[r²SCAN] trigonal Ge₃P₄ in P31c (remark: doubtful): average high-frequency dielectric constant = 14.07, zero-frequency electronic refractive index (directional average) = 3.750